Compound & Symmetry & Functional & Cell volume [Å³] & Number of formula units Z & Volume per atom [Å³] \\
\hline
Al4AsP3 & P-43m, #215 & PBE+D3(BJ) & 167.1 & 1 & 20.89 \\